{"compound": "Zr8TiNbZn2Sb4", "space_group": "I-42m, No. 121", "method": "r2SCAN+rVV10", "modulus of rigidity [GPa]": 66, "Young's modulus (Y) [GPa]": 169}
{"compound": "Mg2FeMoO6", "space_group": "P1, No. 1", "method": "r2SCAN+U", "convex hull distance ΔE_hull [meV per atom]": 77, "ρ_calc [g/cm3]": 4.62}
{"compound": "Sc2Cu2Zn15", "space_group": "R-3m", "method": "r2SCAN", "Im ε_inter at ħω = 3 eV": 23, "Im ε_inter at ħω = 5 eV": 5.9}
{"compound": "HfSn2O6", "space_group": "P-31m, No. 162", "method": "N12", "lowest ω_opt(Γ) (< 0 if imaginary) [cm^-1]": 101.2, "direction-averaged optical dielectric constant": 4.365, "long-wavelength refractive index n∞ averaged over polarisation directions": 2.089, "ne − no": -0.067}
{"compound": "Ba4Nb2O9", "space_group": "P6_3/m, No. 176", "method": "r2SCAN", "energy spacing of the two uppermost valence bands [eV]": 0.00}
{"compound": "LaNiO3", "space_group": "P21/m", "method": "HSE06", "remark": "the magnetic order is undecided", "maximum local moment m_max [μ_B]": 0.89, "magnetization [T]": 0.18}
{"compound": "Ba2NiPt4Ge3", "space_group": "P-4m2, No. 115", "method": "r2SCAN", "Vzz at the Ba nucleus [×10²¹ V/m²]": 1.73, "EFG asymmetry parameter η at the Ba site": 0.16, "Ba quadrupolar coupling magnitude [MHz]": 9.85, "position of the highest-frequency peak in the barium NQR spectrum [MHz]": 4.95, "Vzz at the Ni nucleus [×10²¹ V/m²]": -1.16}
{"compound": "(010)-oriented Al7BN8 surface", "space_group": "Cm, No. 8", "system": "terminated by Al3BN4 over N, from the bulk band edges", "method": "HSE06", "surface ionisation energy [eV]": 6.8}
{"compound": "C4H10CaN2O10", "space_group": "C2/c, No. 15", "system": "electron carriers", "method": "r2SCAN + SOC", "remark": "The electrons are so heavy that they may hop rather than move in bands, which the calculation assumes", "Seebeck coefficient at 300 K and a carrier concentration of 1e+18 cm⁻³ [μV K⁻¹]": -704, "Seebeck coefficient at 300 K and a carrier concentration of 1e+19 cm⁻³ [μV K⁻¹]": -506, "Seebeck coefficient at 300 K and a carrier concentration of 1e+20 cm⁻³ [μV K⁻¹]": -307}
{"compound": "NiCu4Zn5", "space_group": "P4/mmm, No. 123", "method": "r2SCAN", "E_f [eV atom⁻¹]": -0.1}
{"compound": "Al0.375Ga0.625As0.625P0.375/In0.375Ga0.625As0.3125P0.6875 heterojunction, pseudomorphic on GaAs(001)", "method": "HSE06 + SOC", "conduction band lineup (In0.375Ga0.625As0.3125P0.6875 measured from Al0.375Ga0.625As0.625P0.375) [eV]": -0.207, "valence band lineup (Al0.375Ga0.625As0.625P0.375 measured from In0.375Ga0.625As0.3125P0.6875) [eV]": -0.061, "calculated bandgap of Al0.375Ga0.625As0.625P0.375 [eV]": 1.879, "calculated bandgap of In0.375Ga0.625As0.3125P0.6875 [eV]": 1.611}
{"compound": "La2YTl3S3TeSe2", "space_group": "P1", "method": "rev-vdW-DF2", "hole effective mass (harmonic mean over directions) [m_0]": 0.359, "energy relative to the composition-weighted average of La3Tl3S3TeSe2 and Y3Tl3S3TeSe2 in their Cm forms [meV per atom]": 5.346}
{"compound": "GaRhO3", "space_group": "R-3, No. 148", "system": "at 300 K", "method": "r2SCAN", "frequency at 50% cumulative lattice thermal conductivity for 100 nm grains [cm^-1]": 112, "frequency at 90% cumulative lattice thermal conductivity for 100 nm grains [cm^-1]": 236}
{"compound": "HfTi2C2N", "space_group": "P3m1", "method": "r2SCAN", "E_f [eV atom⁻¹]": -1.4}
{"compound": "In4SnS8", "space_group": "R3m, No. 160", "system": "electron carriers", "method": "r2SCAN + SOC", "remark": "The undoped crystal's own electrons and holes change the coefficient by 10 μV/K or more up to 10¹⁸ per cm³ at 900 K, and the second set's often at heavier doping and lower temperature too. Those values hang on the gap, and on giving electrons and holes the same relaxation time. r2SCAN usually makes a gap too narrow. HSE06 gives these bands a gap of 1.26 eV", "peak thermoelectric power factor per relaxation time at 300 K [×10¹⁰ W/(m K² s)]": 1.6, "peak thermoelectric power factor per relaxation time at 600 K [×10¹⁰ W/(m K² s)]": 4.3, "peak thermoelectric power factor per relaxation time at 900 K [×10¹⁰ W/(m K² s)]": 7.7}
{"compound": "PtSi", "space_group": "P4/nmm, No. 129", "method": "r2SCAN", "average volume of platinum atoms by Bader partitioning [Å^3]": 19.3, "average volume of silicon atoms by Bader partitioning [Å^3]": 9.7}
{"compound": "P2/c ScTaO4(010) on P-3m1 Ge2As2Te5(0001)", "method": "r2SCAN+rVV10 with HSE06 band edges", "valence band lineup (ScTaO4 measured from Ge2As2Te5) [eV]": -3.41, "conduction band lineup (ScTaO4 measured from Ge2As2Te5) [eV]": 1.93}
{"compound": "CaMnIn4S8", "space_group": "R3m, No. 160", "method": "r2SCAN", "net magnetization [μB per atom]": 0.0}
{"compound": "hexagonal CaTa4O11 (10-12)/orthorhombic BaZnOS (010)", "method": "r2SCAN+rVV10 with HSE06 band edges", "valence band lineup (CaTa4O11 measured from BaZnOS) [eV]": -1.60, "conduction band lineup (CaTa4O11 measured from BaZnOS) [eV]": -0.0269}
{"compound": "Ag3Al", "space_group": "Pmmn, No. 59", "method": "r2SCAN", "calculated band gap [eV]": 0.0}
{"compound": "RbBrF2", "space_group": "R-3m, No. 166", "method": "vdW-DF3-opt1", "lowest ω_opt(Γ) (< 0 if imaginary) [cm^-1]": 72.70}
{"compound": "(110)-oriented La5CS4 surface", "space_group": "I4/m, No. 87", "system": "6.4 Å film", "method": "HSE06", "electron work function [eV]": 2.3}
{"compound": "defect zinc-blende Si3P4", "system": "S_{P} defect, in the growth that favours it most", "method": "r2SCAN with HSE06 band edges", "remark": "further charges may be stable", "formation energy at the VBM for charge state +1 [eV]": 0.12, "formation energy at the VBM for charge state 0 [eV]": 1.09}
{"compound": "Mg2Ir2Zn3", "space_group": "C2/m, No. 12", "method": "r2SCAN", "Im ε_inter at ħω = 0.5 eV": 51, "Im ε_inter at ħω = 0.75 eV": 47, "Im ε_inter at ħω = 1 eV": 38, "Im ε_inter at ħω = 1.25 eV": 33, "Im ε_inter at ħω = 1.5 eV": 26, "Im ε_inter at ħω = 2 eV": 17}